crystal & symmetry & system & theory & N vacancy formation energy with RPA correction [eV] \\
\hline
KZr2N3 & I4/mmm, No. 139 & neutral N vacancy & r²SCAN with the RPA's correction & 3.61 \\